Computed values

Task: estimate the r2SCAN meta-GGA result for Au2HgIn2Sn in P-4m2.
Answer: E_f -0.18 eV atom⁻¹

Task: estimate the HSE06 hybrid DFT result for CuCdGaS3 in #20.
Answer: E_f -0.73 eV atom⁻¹

Task: estimate the r2SCAN meta-GGA result for DyPd2Pb in Fm-3m.
Answer: E_f -0.62 eV atom⁻¹

Q: What does HSE06 hybrid DFT give for InGa2AsNSb in #1 (remark: doubtful: it includes the strain energy of another functional's geometry)?
A: The E_f is -0.14 eV atom⁻¹.

Task: estimate the r2SCAN meta-GGA result for MgCu9Sb2 in R-3m.
Answer: E_f 0.06 eV atom⁻¹

Task: estimate the r2SCAN+rVV10 result for SrV4O9 in #85.
Answer: E_f -2.81 eV atom⁻¹

Q: What does PET-OMat-S (machine-learned potential) give for V4GaSiN2 in #187?
A: The E_f is -0.80 eV atom⁻¹.

Q: What does DFT (PBEsol) give for MgVO2 in #12?
A: The E_f is -2.26 eV atom⁻¹.